Simulation summary

* Rb2SrCd2O4 (space group C2/m): r2SCAN meta-GGA volume of the unit cell 358.7 Å³, number of atoms in the cell 18
* Mn5Si3 (space group I4mm): r2SCAN meta-GGA volume of the conventional unit cell 192.0 Å³, number of formula units Z 2
* CoBiTe (space group Pmn21, No. 31): DFT-LDA unit-cell volume (Z = 2) 129.0 Å³
* GaSiTe (space group P-3m1, No. 164): r2SCAN meta-GGA conventional cell volume 177.2 Å³, number of formula units Z 2